{"compound": "amorphous Y35Si30B20Al15 oxide", "method": "r2SCAN+rVV10", "remark": "a learned potential made the glass", "Cahill-Pohl minimum thermal conductivity at 300 K [W/m·K]": 1.1, "high-temperature limit of the Cahill-Pohl minimum thermal conductivity [W/m·K]": 1.2, "longitudinal sound velocity [km s⁻¹]": 5.66, "shear sound velocity [km s⁻¹]": 3.16}
{"compound": "amorphous Ge45Sb18Te37", "method": "r2SCAN+rVV10", "remark": "a learned potential made the glass; its conductivities tend to be high", "Cahill-Pohl minimum thermal conductivity at 300 K [W/m·K]": 0.33, "high-temperature limit of the Cahill-Pohl minimum thermal conductivity [W/m·K]": 0.33, "longitudinal sound velocity [km s⁻¹]": 2.75, "shear sound velocity [km s⁻¹]": 1.54}